r2SCAN meta-GGA run on Zr₂Hf₂S₅O (#8) finished: average distance between S and its 4 nearest neighbours = 2.566 angstrom, average distance between O and its 4 nearest neighbours = 2.246 angstrom